Simulation summary

- Ca₂Ga₃GeNi₄ (P4̄m2): r²SCAN average volume per atom 16.4 Å³/atom